Within GGA-PBEsol, KGdS₂ (R3̄m, no. 166) is found to have a cell volume V (hexagonal axes) of 307.1 Å³ and a number of formula units Z of 3.

Cd₂Hg₂SSe₃ (P3m1, no. 156) was studied in GGA-PBEsol, where its cell volume V (8 atoms) equals 222.1 Å³ and its volume per atom equals 27.76 Å³.

MoPd₂ (Immm, no. 71) was studied in LDA, where its cell volume V (6 atoms) equals 85.37 Å³.

Within r²SCAN, CaGdAgF₆ (P6̄, no. 174) is found to have a cell volume V of 115.8 Å³ and a number of atoms in the cell of 9.

Rh₂Zr₃Cd (Fmmm, no. 69) was studied in HSE06, where its cell volume V equals 510.3 Å³ and its number of formula units Z equals 4.

AgAlCl₄ (P4̄2c, no. 112) was studied in GGA-PBEsol, where its cell volume V (12 atoms) equals 346.1 Å³.

Within r²SCAN, Y₁₂Cu₆Ga (Im3̄, no. 204) is found to have a cell volume V (Z = 2) of 950.0 Å³.

spinel-type Li₂MoO₄ was studied in r2SCAN+U, where its cell volume V (Z = 8) equals 595.8 Å³.

Within r²SCAN, Sc2Os3Si (P63/mmc) is found to have a cell volume V of 192.2 Å³, a number of formula units Z of 2 and a volume per atom of 16.02 Å³.

Within HSE06, KLiO (P4/nmm, no. 129) is found to have a cell volume V (Z = 2) of 79.20 Å³ and a volume per atom of 13.20 Å³.

V5Al3 (I4/mmm) was studied in r²SCAN, where its cell volume V equals 225.8 Å³ and its number of atoms in the cell equals 16.

Co₄Mn₃Fe (Im3̄m, no. 229) was studied in r2SCAN+rVV10, where its cell volume V (Z = 2) equals 181.7 Å³ and its volume per atom equals 11.36 Å³.

Within r²SCAN, Pd (Fm-3m) is found to have a cell volume V of 59.69 Å³, a number of atoms in the cell of 4 and a volume per atom of 14.92 Å³.

CsI₃ (Pnma, no. 62) was studied in r2SCAN+rVV10, where its cell volume V equals 743.0 Å³ and its number of formula units Z equals 4.

Mg₃Ir₂RuIn₃ (P6̄2m, no. 189) was studied in r2SCAN+SOC, where its cell volume V equals 157.6 Å³ and its number of formula units Z equals 1.

Within LDA, BaZnHgGa₂ (Imm2, no. 44) is found to have a cell volume V (Z = 2) of 216.6 Å³.